Simulation summary

According to MACE-MPA-0 (machine-learned potential), Cd5SnS5Te (P3m1) has a volume of the unit cell (12 atoms) of 272.7 Å³.

According to PBEsol, cubic perovskite CsCdF3 (Pm-3m) has a volume of the conventional unit cell (5 atoms) of 88.55 Å³.

At the PBE+D3(BJ) level, VReS3Te (P3m1) shows a cell volume of 112.6 Å³ and a number of atoms in the cell of 6.

At the SCAN level, YAlO3 (R32) shows a unit cell volume (hexagonal axes, Z = 6) of 339.2 Å³.